1. 6H-SiC, silicon monovacancy (V<sub>Si</sub>), site 2b at 1/3 2/3 0.17: r2SCAN with HSE06 band edges 300 K emission peak width (FWHM) for capture of a CBM electron by the +2 charge state 0.44 eV
2. MgZnSe<sub>2</sub> (#31), lithium replacing magnesium (Li<sub>Mg</sub>): r2SCAN+rVV10 with HSE06 band edges (remark: further charges may be stable) 300 K emission peak width (FWHM) for capture of a CBM electron by the 0 charge state 0.40 eV
3. Ba<sub>5</sub>Se<sub>4</sub>S (#71), nitrogen replacing sulfur (N<sub>S</sub>): r2SCAN+rVV10 with HSE06 band edges PL FWHM (300 K, hole capture, initial charge -1) 0.43 eV
4. clinopyroxene MgGeO<sub>3</sub>, magnesium monovacancy (V<sub>Mg</sub>), site 4e at 0 0.73 0.25: r2SCAN with HSE06 band edges (remark: further charges may be stable) 300 K emission peak width (FWHM) for capture of a CBM electron by the -1 charge state 0.70 eV
5. alpha-PbO2-type germania, Tb on the Ge site: r2SCAN with HSE06 band edges (remark: further charges may be stable) 300 K emission peak width (FWHM) for capture of a CBM electron by the 0 charge state 0.71 eV
6. BaSb<sub>2</sub>Se<sub>4</sub> (#14), antisite antimony on the selenium sublattice (Sb<sub>Se</sub>), site 4e at 0.4 0.08 0.4: r2SCAN+rVV10 with HSE06 band edges (remark: further charges may be stable) 300 K emission peak width (FWHM) for capture of a CBM electron by the 0 charge state 0.31 eV
7. CsTmS<sub>2</sub> (#166), interstitial thulium (Tm<sub>i</sub>): r2SCAN+rVV10 with HSE06 band edges PL FWHM (300 K, hole capture, initial charge +2) 0.30 eV
8. Ba<sub>3</sub>(VO)<sub>2</sub>(PO<sub>4</sub>)<sub>4</sub> (#2), fluorine replacing oxygen (F<sub>O</sub>), site 2i at 0.27 0.69 0.98: r2SCAN with HSE06 band edges (remark: further charges may be stable) PL FWHM (300 K, hole capture, initial charge 0) 0.68 eV
9. Sc<sub>2</sub>TeO<sub>6</sub> (#136), magnesium replacing scandium (Mg<sub>Sc</sub>): r2SCAN with HSE06 band edges (remark: further charges may be stable) 300 K emission peak width (FWHM) for capture of a CBM electron by the 0 charge state 0.70 eV
10. Sr3P4 (Fdd2), Si on P's site, site 16b at 0.08 0.5 1.0: r2SCAN+rVV10 with HSE06 band edges PL FWHM (300 K, hole capture, initial charge -1) 0.29 eV
11. Sr<sub>2</sub>Ge<sub>3</sub>O<sub>8</sub> (#12), nitrogen replacing oxygen (N<sub>O</sub>), site 4i at 0.09 0 0.4: r2SCAN with HSE06 band edges 300 K emission peak width (FWHM) for capture of a CBM electron by the 0 charge state 0.69 eV
12. NaVO<sub>2</sub>F<sub>2</sub> (#4), antisite fluorine on the oxygen sublattice (F<sub>O</sub>), site 2a at 0.41 0.51 0.86: r2SCAN with HSE06 band edges (remark: further charges may be stable; Its formation energy is below zero at every Fermi level, so either the crystal takes up this defect in bulk, or a competing phase that would limit it isn't listed) PL FWHM (300 K, hole capture, initial charge 0) 0.72 eV
13. TeSe<sub>5</sub> (#5), nitrogen replacing selenium (N<sub>Se</sub>), site 4c at 0.11 0.61 0.34: r2SCAN+rVV10 with HSE06 band edges 300 K emission peak width (FWHM) for capture of a CBM electron by the 0 charge state 0.34 eV
14. BaSr<sub>2</sub>AlO<sub>4</sub>F (#140), sulfur replacing fluorine (S<sub>F</sub>): r2SCAN with HSE06 band edges 300 K emission peak width (FWHM) for capture of a CBM electron by the 0 charge state 0.52 eV
15. MgCdSe<sub>2</sub> (#156), magnesium monovacancy (V<sub>Mg</sub>): r2SCAN+rVV10 with HSE06 band edges 300 K emission peak width (FWHM) for capture of a CBM electron by the -1 charge state 0.39 eV
16. SrMgSbF (P4/nmm), Nd on Sr's site: r2SCAN with HSE06 band edges (remark: further charges may be stable) PL FWHM (300 K, hole capture, initial charge 0) 0.32 eV
17. HfS<sub>2</sub> (#166), iron replacing hafnium (Fe<sub>Hf</sub>): r2SCAN+rVV10 with HSE06 band edges 300 K emission peak width (FWHM) for capture of a CBM electron by the +1 charge state 0.31 eV
18. beta-Si<sub>3</sub>N<sub>4</sub>, iron replacing silicon (Fe<sub>Si</sub>): r2SCAN with HSE06 band edges PL FWHM (300 K, hole capture, initial charge -2) 0.60 eV
19. double perovskite Sr<sub>2</sub>ZnMoO<sub>6</sub> (#87), fluorine replacing oxygen (F<sub>O</sub>), site 8h at 0.22 0.3 0: r2SCAN with HSE06 band edges (remark: further charges may be stable) PL FWHM (300 K, hole capture, initial charge 0) 0.61 eV
20. double perovskite La<sub>2</sub>MgPtO<sub>6</sub>, lanthanum monovacancy (V<sub>La</sub>): r2SCAN with HSE06 band edges (remark: further charges may be stable) 300 K emission peak width (FWHM) for capture of a CBM electron by the -2 charge state 0.57 eV
21. Ca<sub>2</sub>Ta<sub>2</sub>O<sub>7</sub> (#12), titanium replacing tantalum (Ti<sub>Ta</sub>): r2SCAN with HSE06 band edges (remark: further charges may be stable) 300 K emission peak width (FWHM) for capture of a CBM electron by the 0 charge state 0.66 eV
22. Ra<sub>2</sub>SrSe<sub>3</sub> (#164), selenium monovacancy (V<sub>Se</sub>), site 2d at 1/3 2/3 0.85: r2SCAN+rVV10 with HSE06 band edges (remark: further charges may be stable) PL FWHM (300 K, hole capture, initial charge +1) 0.42 eV
23. layered monoclinic GeSe<sub>2</sub>, aluminum replacing germanium (Al<sub>Ge</sub>), site 4e at 0.33 0.69 0.23: r2SCAN+rVV10 with HSE06 band edges 300 K emission peak width (FWHM) for capture of a CBM electron by the 0 charge state 0.28 eV
24. RbNaZn<sub>2</sub>P<sub>2</sub> (#164), carbon replacing phosphorus (C<sub>P</sub>): r2SCAN with HSE06 band edges 300 K emission peak width (FWHM) for capture of a CBM electron by the 0 charge state 0.31 eV
25. K2Ca6Si4O15 (P2/c), K vacancy: r2SCAN with HSE06 band edges (remark: further charges may be stable) 300 K emission peak width (FWHM) for capture of a CBM electron by the 0 charge state 0.77 eV
26. SiSeS (P21/c), Fe on Si's site: r2SCAN+rVV10 with HSE06 band edges 300 K emission peak width (FWHM) for capture of a CBM electron by the 0 charge state 0.35 eV
27. YF<sub>3</sub> (#165), interstitial yttrium (Y<sub>i</sub>): r2SCAN with HSE06 band edges PL FWHM (300 K, hole capture, initial charge +2) 0.71 eV
28. tetragonal DyNbO<sub>4</sub>, interstitial dysprosium (Dy<sub>i</sub>): r2SCAN with HSE06 band edges PL FWHM (300 K, hole capture, initial charge +2) 0.62 eV
29. PbTiO<sub>3</sub> (#15), chlorine replacing oxygen (Cl<sub>O</sub>), site 8f at 0.14 0.22 0.85: r2SCAN with HSE06 band edges PL FWHM (300 K, hole capture, initial charge 0) 0.60 eV
30. Zr(PO<sub>4</sub>)F (#15), promethium replacing zirconium (Pm<sub>Zr</sub>): r2SCAN with HSE06 band edges (remark: further charges may be stable) 300 K emission peak width (FWHM) for capture of a CBM electron by the 0 charge state 0.85 eV
31. ZnInGaO<sub>4</sub> (#160), iron replacing gallium (Fe<sub>Ga</sub>): HSE06 300 K emission peak width (FWHM) for capture of a CBM electron by the +1 charge state 0.69 eV
32. InGa<sub>2</sub>As<sub>3</sub> (#9), indium monovacancy (V<sub>In</sub>): r2SCAN+rVV10 with HSE06 band edges PL FWHM (300 K, hole capture, initial charge 0) 0.29 eV